Calculated properties

Y₆SnSb₂ (space group P6̄2m) was studied in r²SCAN+rVV10, where its number of 4d electrons per yttrium atom in filled states equals 2.1, its centre of gravity of the occupied Y 4d states with respect to the Fermi energy equals -1.71 eV, its number of 5s electrons per tin atom in filled states equals 1.3, its centre of gravity of the occupied Sn 5s states with respect to the Fermi energy equals -7.78 eV, its number of 5p electrons per tin atom in filled states equals 3.1 and its centre of gravity of the occupied Sn 5p states with respect to the Fermi energy equals -2.35 eV.
Within DFT-r2SCAN, TiCoGa₂ (space group Cmcm) is found to have a number of 4p electrons per gallium atom in filled states of 2.4 and a centre of gravity of the occupied Ga 4p states with respect to the Fermi energy of -3.62 eV.
TiV2Fe (space group Immm) was studied in DFT-r2SCAN, where its number of 3d electrons per titanium atom in filled states equals 3.0, its centre of gravity of the occupied Ti 3d states with respect to the Fermi energy equals -2.03 eV, its number of 3d electrons per vanadium atom in filled states equals 4.0, its centre of gravity of the occupied V 3d states with respect to the Fermi energy equals -1.66 eV, its number of 3d electrons per iron atom in filled states equals 7.0 and its centre of gravity of the occupied Fe 3d states with respect to the Fermi energy equals -2.04 eV.
Within DFT-r2SCAN, Y₃Mg₃Zn₂Ga (space group P6̄2m) is found to have a number of 4d electrons per yttrium atom in filled states of 2.4, a centre of gravity of the occupied Y 4d states with respect to the Fermi energy of -1.44 eV, a number of 3d electrons per zinc atom in filled states of 9.9, a centre of gravity of the occupied Zn 3d states with respect to the Fermi energy of -7.07 eV, a number of 4s electrons per gallium atom in filled states of 1.5 and a centre of gravity of the occupied Ga 4s states with respect to the Fermi energy of -6.48 eV.
Gd₂Pd₃PtSn₂ (space group P3m1) was studied in DFT-r2SCAN, where its number of 5d electrons per platinum atom in filled states equals 9.0, its centre of gravity of the occupied Pt 5d states with respect to the Fermi energy equals -3.44 eV, its number of 5s electrons per tin atom in filled states equals 1.4, its centre of gravity of the occupied Sn 5s states with respect to the Fermi energy equals -7.94 eV, its number of 5p electrons per tin atom in filled states equals 2.8 and its centre of gravity of the occupied Sn 5p states with respect to the Fermi energy equals -3.10 eV.
Within DFT-r2SCAN, Zr₆Bi₂P (space group P6̄2m) is found to have a number of 4d electrons per zirconium atom in filled states of 3.2, a centre of gravity of the occupied Zr 4d states with respect to the Fermi energy of -1.98 eV, a number of 6s electrons per bismuth atom in filled states of 1.6, a centre of gravity of the occupied Bi 6s states with respect to the Fermi energy of -12.02 eV, a number of 6p electrons per bismuth atom in filled states of 3.6 and a centre of gravity of the occupied Bi 6p states with respect to the Fermi energy of -3.77 eV.
AcZrSbO₆ (space group P3̄1c) was studied in DFT-r2SCAN, where its number of 5s electrons per antimony atom in filled states equals 0.7, its centroid of the occupied Sb 5s PDOS (E_VBM = 0) equals -6.96 eV, its number of 5p electrons per antimony atom in filled states equals 1.0, its centroid of the occupied Sb 5p PDOS (E_VBM = 0) equals -3.98 eV, its number of 2p electrons per oxygen atom in filled states equals 5.0 and its centroid of the occupied O 2p PDOS (E_VBM = 0) equals -1.65 eV.
chalconatronite (Na₂Cu(CO₃)₂·3H₂O) was studied in r²SCAN+U+rVV10, where its number of 3d electrons per copper atom in filled states equals 9.2, its centroid of the occupied Cu 3d PDOS (E_VBM = 0) equals -3.12 eV, its number of 1s electrons per hydrogen atom in filled states equals 0.4, its centroid of the occupied H 1s PDOS (E_VBM = 0) equals -7.36 eV, its number of 2p electrons per carbon atom in filled states equals 1.4 and its centroid of the occupied C 2p PDOS (E_VBM = 0) equals -6.30 eV.
Within r²SCAN+rVV10, Rb₃ICl₂ (space group P3̄m1) is found to have a number of 4p electrons per rubidium atom in filled states of 6.0, a centroid of the occupied Rb 4p PDOS (E_VBM = 0) of -9.51 eV, a number of 5p electrons per iodine atom in filled states of 5.7, a centroid of the occupied I 5p PDOS (E_VBM = 0) of -0.54 eV, a number of 3p electrons per chlorine atom in filled states of 5.8 and a centroid of the occupied Cl 3p PDOS (E_VBM = 0) of -1.63 eV.
RbPrCr2O8 (space group P-3m1) was studied in DFT-r2SCAN, where its number of 4p electrons per rubidium atom in filled states equals 6.0, its centroid of the occupied Rb 4p PDOS (E_VBM = 0) equals -8.01 eV, its number of 5d electrons per praseodymium atom in filled states equals 1.1, its centroid of the occupied Pr 5d PDOS (E_VBM = 0) equals -2.58 eV, its number of 3d electrons per chromium atom in filled states equals 3.9 and its centroid of the occupied Cr 3d PDOS (E_VBM = 0) equals -3.37 eV.
La₃Pd₂Au (space group R3̄c) was studied in DFT-r2SCAN, where its number of 5d electrons per gold atom in filled states equals 9.6 and its centre of gravity of the occupied Au 5d states with respect to the Fermi energy equals -5.18 eV.
Y₂ScZr₃N₆ (space group C2/m) was studied in DFT-r2SCAN, where its number of 2p electrons per nitrogen atom in filled states equals 4.2 and its centre of gravity of the occupied N 2p states with respect to the Fermi energy equals -4.51 eV.